{"formula": "rhombohedral NiAgAl2", "sg": "R-3m", "xc": "WC", "volume of the unit cell (hexagonal axes) [Å³]": 170.7, "number of formula units Z": 3}
{"formula": "cubic Pd6SnPb", "sg": "Fm-3m", "xc": "DFT-LDA", "conventional cell volume [Å³]": 500.7, "number of atoms in the cell": 32, "volume per atom [Å³]": 15.65}
{"formula": "CdGaBiTe", "sg": "Cm", "xc": "HISS", "unit cell volume (Z = 2) [Å³]": 263.6, "volume per atom [Å³]": 32.94}
{"formula": "monoclinic V8Co3Pd9", "sg": "Cm", "xc": "PET-OMat-S (machine-learned potential)", "unit cell volume [Å³]": 552.0, "number of atoms in the cell": 40, "volume per atom [Å³]": 13.80}
{"formula": "tetragonal ZnGa2SnN4", "sg": "I-42m", "xc": "HSE", "cell volume (Z = 2) [Å³]": 197.8}
{"formula": "orthorhombic Sr7Ag24CuF48", "sg": "Cmm2", "xc": "r²SCAN", "conventional cell volume (Z = 2) [Å³]": 2683}
{"formula": "monoclinic Y2ScBN4", "sg": "Cm", "xc": "DFT-LDA", "unit-cell volume [Å³]": 238.9, "number of formula units Z": 2, "volume per atom [Å³]": 14.93}
{"formula": "rhombohedral MgSc4Ir2", "sg": "R-3m", "xc": "rMS-RPBEl", "volume of the unit cell (hexagonal axes) [Å³]": 422.8, "number of atoms in the cell": 21}